Calculated properties

Within r2SCAN+rVV10, AgYBaTe₂Se (space group No. 63) is found to have a density of states effective mass for electrons of 0.57 mₑ, a conduction band effective density of states N_c at 300 K of 1.1e+19 cm⁻³, a ΔE to next CB of 0.33 eV, a hole effective mass of 0.50 mₑ, an effective hole mass for density of states calculations of 0.56 mₑ and a N_v at 300 K of 1e+19 cm⁻³.
Within DFT (r2SCAN), LuBiB₂O₆ (space group No. 148) is found to have a density of states effective mass for electrons of 2.5 mₑ, a conduction band effective density of states N_c at 300 K of 9.9e+19 cm⁻³, a ΔE to next CB of 0.54 eV, a hole effective mass of 2.1 mₑ, an effective hole mass for density of states calculations of 6.7 mₑ and a N_v at 300 K of 4.3e+20 cm⁻³.
Within DFT (r2SCAN), Na₂K₂IO₆ (space group No. 12) is found to have a density of states effective mass for electrons of 8.4 mₑ, a conduction band effective density of states N_c at 300 K of 6.1e+20 cm⁻³, an energy separation to the next conduction band of the same spin of 3.24 eV, an E_CBM(opposite spin) − E_CBM of 3.23 eV, a hole effective mass of 19 mₑ and an effective hole mass for density of states calculations of 15 mₑ.
CuDy₂RbSeS₃ (space group No. 63) was studied in DFT (r2SCAN), where its density of states effective mass for electrons equals 1.0 mₑ, its conduction band effective density of states N_c at 300 K equals 2.5e+19 cm⁻³, its ΔE to next CB equals 0.00 eV, its hole effective mass equals 0.86 mₑ, its effective hole mass for density of states calculations equals 1.2 mₑ and its N_v at 300 K equals 3.5e+19 cm⁻³.
Within r2SCAN+rVV10, GaAgTeS (space group No. 24) is found to have a density of states effective mass for electrons of 0.14 mₑ, a conduction band effective density of states N_c at 300 K of 1.3e+18 cm⁻³, a ΔE to next CB of 1.46 eV, a hole effective mass of 0.72 mₑ, an effective hole mass for density of states calculations of 0.87 mₑ and a N_v at 300 K of 2e+19 cm⁻³.
Within r2SCAN+rVV10, C₁₆H₁₃ClN₂O₃ (space group No. 9) is found to have a density of states effective mass for electrons of 3.1 mₑ, a conduction band effective density of states N_c at 300 K of 1.4e+20 cm⁻³, a ΔE to next CB of 0.00 eV, a hole effective mass of 8.0 mₑ, an effective hole mass for density of states calculations of 11 mₑ and a N_v at 300 K of 9.1e+20 cm⁻³.
Within r2SCAN+rVV10, CsNaB2Cl8 (space group P-3) is found to have a density of states effective mass for electrons of 4.0 mₑ, a conduction band effective density of states N_c at 300 K of 2e+20 cm⁻³, a ΔE to next CB of 0.00 eV, a hole effective mass of 5.6 mₑ, an effective hole mass for density of states calculations of 7.4 mₑ and a N_v at 300 K of 5.1e+20 cm⁻³.
Rb3Sc2PuSe6 (space group C2/m) was studied in r2SCAN+rVV10, where its density of states effective mass for electrons equals 6.8 mₑ, its conduction band effective density of states N_c at 300 K equals 4.5e+20 cm⁻³, its energy separation to the next conduction band of the same spin equals 0.05 eV, its E_CBM(opposite spin) − E_CBM equals 0.34 eV, its hole effective mass equals 14 mₑ and its effective hole mass for density of states calculations equals 5.3 mₑ.
Within r2SCAN+rVV10, VNa₄S₄ (space group No. 121) is found to have a density of states effective mass for electrons of 4.4 mₑ, a conduction band effective density of states N_c at 300 K of 2.3e+20 cm⁻³, an energy separation to the next conduction band of the same spin of 0.72 eV, a hole effective mass of 14 mₑ, an effective hole mass for density of states calculations of 12 mₑ and a N_v at 300 K of 1e+21 cm⁻³.
sodium molybdate (Na₂MoO₄) (space group No. 227) was studied in DFT (r2SCAN), where its density of states effective mass for electrons equals 17 mₑ, its conduction band effective density of states N_c at 300 K equals 1.8e+21 cm⁻³, its ΔE to next CB equals 0.00 eV, its hole effective mass equals 8.0 mₑ, its effective hole mass for density of states calculations equals 20 mₑ and its N_v at 300 K equals 2.2e+21 cm⁻³.
Within DFT (r2SCAN), Tl2BiF5 (space group Immm) is found to have a density of states effective mass for electrons of 2.5 mₑ, a conduction band effective density of states N_c at 300 K of 9.7e+19 cm⁻³, a ΔE to next CB of 0.20 eV, a hole effective mass of 1.2 mₑ, an effective hole mass for density of states calculations of 2.4 mₑ and a N_v at 300 K of 9.6e+19 cm⁻³.
Within DFT (r2SCAN), CaSnTeO6 (space group P312) is found to have a density of states effective mass for electrons of 0.44 mₑ, a conduction band effective density of states N_c at 300 K of 7.3e+18 cm⁻³, a ΔE to next CB of 3.06 eV, a hole effective mass of 5.5 mₑ, an effective hole mass for density of states calculations of 7.9 mₑ and a N_v at 300 K of 5.6e+20 cm⁻³.
Within r2SCAN+U, Rb3MgNi2F9 (space group P-3m1) is found to have a density of states effective mass for electrons of 14 mₑ, a conduction band effective density of states N_c at 300 K of 1.3e+21 cm⁻³, an energy separation to the next conduction band of the same spin of 0.06 eV, an effective hole mass for density of states calculations of 45 mₑ, a N_v at 300 K of 7.7e+21 cm⁻³ and an E(VB) − E(VB−1) in the spin channel of the valence-band maximum of 0.00 eV.
Within DFT (r2SCAN), ZnCu₂SiSeS₃ (space group No. 8) is found to have a density of states effective mass for electrons of 0.22 mₑ, a conduction band effective density of states N_c at 300 K of 2.7e+18 cm⁻³, a ΔE to next CB of 0.63 eV, a hole effective mass of 0.96 mₑ, an effective hole mass for density of states calculations of 1.6 mₑ and a N_v at 300 K of 4.9e+19 cm⁻³.
(H₃O)₂C₂O₂N₈ (space group No. 12) was studied in r2SCAN+rVV10, where its density of states effective mass for electrons equals 2.4 mₑ, its conduction band effective density of states N_c at 300 K equals 9.4e+19 cm⁻³, its ΔE to next CB equals 0.70 eV, its hole effective mass equals 4.2 mₑ, its effective hole mass for density of states calculations equals 4.9 mₑ and its N_v at 300 K equals 2.7e+20 cm⁻³.
NpBiLi₂Se₄ (space group No. 10) was studied in DFT (r2SCAN), where its density of states effective mass for electrons equals 0.40 mₑ, its conduction band effective density of states N_c at 300 K equals 6.3e+18 cm⁻³, its energy separation to the next conduction band of the same spin equals 0.45 eV, its E_CBM(opposite spin) − E_CBM equals 0.06 eV, its hole effective mass equals 0.61 mₑ and its effective hole mass for density of states calculations equals 1.6 mₑ.
Within r2SCAN+rVV10, ScCdAgBr₆ (space group No. 163) is found to have a density of states effective mass for electrons of 3.0 mₑ, a conduction band effective density of states N_c at 300 K of 1.3e+20 cm⁻³, a ΔE to next CB of 0.00 eV, a hole effective mass of 1.9 mₑ, an effective hole mass for density of states calculations of 6.3 mₑ and a N_v at 300 K of 4e+20 cm⁻³.
HgAgLi₂F₈ (space group No. 2) was studied in DFT (r2SCAN), where its density of states effective mass for electrons equals 15 mₑ, its conduction band effective density of states N_c at 300 K equals 1.5e+21 cm⁻³, its energy separation to the next conduction band of the same spin equals 0.18 eV, its hole effective mass equals 2.5 mₑ, its effective hole mass for density of states calculations equals 7.5 mₑ and its N_v at 300 K equals 5.1e+20 cm⁻³.
As measured, CuBr (F-43m) has a hole mass of 1.4 m_e (weighted average). CuBr (space group Fm-3m) was studied in DFT (r2SCAN), where its density of states effective mass for electrons equals 0.72 mₑ, its conduction band effective density of states N_c at 300 K equals 1.5e+19 cm⁻³, its hole effective mass equals 0.85 mₑ, its effective hole mass for density of states calculations equals 6.8 mₑ, its N_v at 300 K equals 4.5e+20 cm⁻³ and its energy separation between the two highest valence bands equals 0.00 eV.
C₁₂H₁₅NO₅ (space group No. 4) was studied in r2SCAN+rVV10, where its density of states effective mass for electrons equals 12 mₑ, its conduction band effective density of states N_c at 300 K equals 9.9e+20 cm⁻³, its ΔE to next CB equals 0.23 eV, its hole effective mass equals 3.5 mₑ, its effective hole mass for density of states calculations equals 4.0 mₑ and its N_v at 300 K equals 2e+20 cm⁻³.
Within r2SCAN+U, Al₂FeTeO₈ (space group No. 65) is found to have a density of states effective mass for electrons of 7.7 mₑ, a conduction band effective density of states N_c at 300 K of 5.3e+20 cm⁻³, an energy separation to the next conduction band of the same spin of 0.01 eV, a hole effective mass of 1.6 mₑ, an effective hole mass for density of states calculations of 1.5 mₑ and a N_v at 300 K of 4.8e+19 cm⁻³.
C₁₉H₁₂N₂O₂ (space group No. 20) was studied in r2SCAN+rVV10, where its density of states effective mass for electrons equals 5.2 mₑ, its conduction band effective density of states N_c at 300 K equals 3e+20 cm⁻³, its ΔE to next CB equals 0.00 eV, its hole effective mass equals 5.0 mₑ, its effective hole mass for density of states calculations equals 7.3 mₑ and its N_v at 300 K equals 4.9e+20 cm⁻³.
Within DFT (r2SCAN), RaSi6N8 (space group Imm2) is found to have a density of states effective mass for electrons of 1.9 mₑ, a conduction band effective density of states N_c at 300 K of 6.4e+19 cm⁻³, a ΔE to next CB of 0.80 eV, a hole effective mass of 1.9 mₑ, an effective hole mass for density of states calculations of 4.6 mₑ and a N_v at 300 K of 2.5e+20 cm⁻³.
Within r2SCAN+rVV10, C₆H₂O₂Br₄ (space group No. 14) is found to have a density of states effective mass for electrons of 0.96 mₑ, a conduction band effective density of states N_c at 300 K of 2.4e+19 cm⁻³, a ΔE to next CB of 0.08 eV, a hole effective mass of 5.1 mₑ, an effective hole mass for density of states calculations of 7.4 mₑ and a N_v at 300 K of 5.1e+20 cm⁻³.
Ba2CaCrN4 (space group Pmmn) was studied in DFT (r2SCAN), where its density of states effective mass for electrons equals 1.5 mₑ, its conduction band effective density of states N_c at 300 K equals 4.6e+19 cm⁻³, its ΔE to next CB equals 0.43 eV, its hole effective mass equals 1.4 mₑ, its effective hole mass for density of states calculations equals 2.5 mₑ and its N_v at 300 K equals 9.8e+19 cm⁻³.
Within DFT (r2SCAN), wurtz-stannite GaCd₂AgS₄ is found to have a density of states effective mass for electrons of 0.17 mₑ, a conduction band effective density of states N_c at 300 K of 1.8e+18 cm⁻³, a ΔE to next CB of 1.37 eV, a hole effective mass of 1.2 mₑ, an effective hole mass for density of states calculations of 1.6 mₑ and a N_v at 300 K of 5e+19 cm⁻³.
Within DFT (r2SCAN), YCuSc4S8 (space group R3m) is found to have a density of states effective mass for electrons of 1.7 mₑ, a conduction band effective density of states N_c at 300 K of 5.4e+19 cm⁻³, a ΔE to next CB of 0.00 eV, a hole effective mass of 2.9 mₑ, an effective hole mass for density of states calculations of 5.7 mₑ and a N_v at 300 K of 3.4e+20 cm⁻³.
Na3EuBr6 (space group R3) was studied in r2SCAN+rVV10, where its density of states effective mass for electrons equals 7.4 mₑ, its conduction band effective density of states N_c at 300 K equals 5e+20 cm⁻³, its energy separation to the next conduction band of the same spin equals 4.67 eV, its E_CBM(opposite spin) − E_CBM equals 4.31 eV, its hole effective mass equals 2.2 mₑ and its effective hole mass for density of states calculations equals 1.5 mₑ.
Within r2SCAN+rVV10, HfLa₃K₃S₈ (space group No. 166) is found to have a density of states effective mass for electrons of 0.80 mₑ, a conduction band effective density of states N_c at 300 K of 1.8e+19 cm⁻³, a ΔE to next CB of 0.40 eV, a hole effective mass of 1.8 mₑ, an effective hole mass for density of states calculations of 3.4 mₑ and a N_v at 300 K of 1.6e+20 cm⁻³.
UHBr₂ (space group No. 160) was studied in r2SCAN+rVV10, where its density of states effective mass for electrons equals 2.4 mₑ, its conduction band effective density of states N_c at 300 K equals 9.5e+19 cm⁻³, its energy separation to the next conduction band of the same spin equals 0.01 eV, its hole effective mass equals 13 mₑ, its effective hole mass for density of states calculations equals 20 mₑ and its N_v at 300 K equals 2.2e+21 cm⁻³.
Within r2SCAN+rVV10, Rb2YUTe4 (space group P2/m) is found to have a density of states effective mass for electrons of 0.91 mₑ, a conduction band effective density of states N_c at 300 K of 2.2e+19 cm⁻³, an energy separation to the next conduction band of the same spin of 0.01 eV, a hole effective mass of 3.3 mₑ, an effective hole mass for density of states calculations of 5.3 mₑ and a N_v at 300 K of 3.1e+20 cm⁻³.
ZrRb₂As₂ (space group No. 72) was studied in r2SCAN+rVV10, where its density of states effective mass for electrons equals 1.8 mₑ, its conduction band effective density of states N_c at 300 K equals 6.3e+19 cm⁻³, its ΔE to next CB equals 0.01 eV, its hole effective mass equals 0.52 mₑ, its effective hole mass for density of states calculations equals 1.1 mₑ and its N_v at 300 K equals 3e+19 cm⁻³.